K3(B12H12)Br in R-3m by r2SCAN => entropy of lattice vibrations at 50 K 62 J/(mol K), entropy of lattice vibrations at 100 K 143 J/(mol K), entropy of lattice vibrations at 200 K 252 J/(mol K), entropy of lattice vibrations at 298 K 350 J/(mol K), entropy of lattice vibrations at 600 K 624 J/(mol K), entropy of lattice vibrations at 1000 K 899 J/(mol K)
barium tellurate (BaTeO4) in No. 14 by r2SCAN => entropy of lattice vibrations at 50 K 15.6 J/(mol K), entropy of lattice vibrations at 100 K 43.8 J/(mol K), entropy of lattice vibrations at 200 K 94.2 J/(mol K), entropy of lattice vibrations at 298 K 136.2 J/(mol K), entropy of lattice vibrations at 600 K 225.6 J/(mol K), entropy of lattice vibrations at 1000 K 298.2 J/(mol K)
yttrium chloride YCl4 in No. 12 by r²SCAN+rVV10 => entropy of lattice vibrations at 50 K 43.0 J/(mol K), entropy of lattice vibrations at 100 K 90.0 J/(mol K), entropy of lattice vibrations at 200 K 157.5 J/(mol K), entropy of lattice vibrations at 298 K 202.5 J/(mol K), entropy of lattice vibrations at 600 K 286.5 J/(mol K), entropy of lattice vibrations at 1000 K 349.5 J/(mol K)
BiTeSe in No. 12 by r²SCAN+rVV10 => entropy of lattice vibrations at 50 K 30.9 J/(mol K), entropy of lattice vibrations at 100 K 67.8 J/(mol K), entropy of lattice vibrations at 200 K 114.6 J/(mol K), entropy of lattice vibrations at 298 K 143.4 J/(mol K), entropy of lattice vibrations at 600 K 195.0 J/(mol K), entropy of lattice vibrations at 1000 K 233.1 J/(mol K)